HfZrPt4Al2 [P-6m2] was studied in DFT-r2SCAN, where its electronic density of states at the Fermi level N(EF) equals 0.48 per eV per atom.
Within r2SCAN+rVV10, InSn2Sb [I-42d] is found to have an electronic density of states at the Fermi level N(EF) of 0.015 per eV per atom.
Ta2Ge [I4/mcm] was studied in DFT-r2SCAN, where its electronic density of states at the Fermi level N(EF) equals 0.59 per eV per atom.
La9Al3N2 [P-3m1] was studied in DFT-r2SCAN, where its electronic density of states at the Fermi level N(EF) equals 0.60 per eV per atom.
Within DFT-r2SCAN, MoPt [Amm2] is found to have an electronic density of states at the Fermi level N(EF) of 0.71 per eV per atom.
Within DFT-r2SCAN, ScAu5 [Cmmm] is found to have an electronic density of states at the Fermi level N(EF) of 0.35 per eV per atom.
Within DFT-r2SCAN, Ba3Sn9Bi2 [Immm] is found to have an electronic density of states at the Fermi level N(EF) of 0.44 per eV per atom.
Within DFT-r2SCAN, Cr2Ru3Rh4 [P-1] is found to have an electronic density of states at the Fermi level N(EF) of 0.88 per eV per atom.
CaNi3B2 [P6/mmm] was studied in DFT-r2SCAN, where its electronic density of states at the Fermi level N(EF) equals 0.42 per eV per atom.
Hf8RhPd3 [P4/mmm] was studied in DFT-r2SCAN, where its electronic density of states at the Fermi level N(EF) equals 0.66 per eV per atom.
In11S16 [P-4m2] was studied in DFT-r2SCAN, where its electronic density of states at the Fermi level N(EF) equals 0.14 per eV per atom.
EuAuIn4 [Cmcm] was studied in DFT-r2SCAN, where its electronic density of states at the Fermi level N(EF) equals 0.33 per eV per atom.